DFT results

Calculations on La2YF3Br6 [C2/m] with DD-r2SCANH yield a calculated bandgap of 6.29 eV. Calculations on the (001) face of Hg2CdZnS4 [I-42m] (terminated by a half layer of Hg, with 2 S beneath) with DFT (r2SCAN) yield a direction-averaged surface stress (tensile positive) of 0.1 N/m. Calculations on VMoB3 [C2/m] with DFT (PBEsol) yield a density of states within about 0.4 eV of the Fermi energy of 0.389 states/eV per atom. Calculations on CuScTe2 [Pm] (on the lattice of CuAlTe2) with HSE06+D3(BJ) yield a calculated bandgap of 1.71 eV. With HSE06 + SOC, we obtain for conduction electrons in PbSO4 [Pnma] a Seebeck coefficient α for a doping density of 1e+18/cm³ at 600 K of -752 μV/K, a Seebeck coefficient α for a doping density of 1e+19/cm³ at 600 K of -554 μV/K, a Seebeck coefficient α for a doping density of 1e+20/cm³ at 600 K of -356 μV/K and a Seebeck coefficient α for a doping density of 1e+21/cm³ at 600 K of -166 μV/K. Calculations on ZrGe [Cmcm] (-3% biaxial strain in the (001) plane) with DFT (LDA) (remark: without LO-TO splitting) yield a top zone-centre optical mode of 276 1/cm. With r2SCAN+rVV10, we obtain for PuI2Cl [Immm] an in-plane hole effective mass of 7.9 mₑ, a density of states effective mass of holes of 4.1 mₑ, a valence band effective density of states Nv at room temperature of 2e+20 cm^-3, a ΔE to next VB (same spin) of 0.08 eV and a ΔE to VB top of opposite spin of 0.99 eV. With DFT (r2SCAN), we obtain for ZrTa2Rh9 [P-3m1] (+2% uniaxial strain along [11-20], other dimensions held) a nearest-neighbor distance averaged over all atoms of 2.725 Å, a minimum distance from Ta to its nearest neighbors of 2.723 Å and a first-shell Ta bond distance (max.) of 2.802 Å. Calculations on MgHf4GaC2 [P-6m2] with DFT (r2SCAN) yield a Hf 5d PDOS at EF (states/eV/Hf atom) of 0.57, a Ga 4s PDOS at EF (states/eV/Ga atom) of 0.025, a Ga 4p PDOS at EF (states/eV/Ga atom) of 0.19 and a C 2p PDOS at EF (states/eV/C atom) of 0.070. Calculations on BaGa2O3S [Imm2] (at 300 K) with DFT (r2SCAN) yield a lattice thermal conductivity κL of an individual 100 nm crystallite along the a axis of 1.7 W/m-K, a grain-interior phonon thermal conductivity parallel to b at 100 nm grain size of 1.1 W/m-K and a lattice thermal conductivity along the c axis within a single 100 nm grain of 1.3 W/m-K. With DFT (r2SCAN), we obtain for BaSr2CaPt [P4/mmm] a ρλ along the worst axis of 32.7 ×10⁻¹⁶ Ω m². Calculations on the BaZnOS (010) (Cmcm)/ZnSb (001) (Pbca) heterojunction with r2SCAN+rVV10 with HSE06 band edges yield a valence band offset ΔEv (positive if lower in ZnSb) of -2.30 eV and a conduction band offset ΔEc (positive if lower in ZnSb) of 0.42 eV.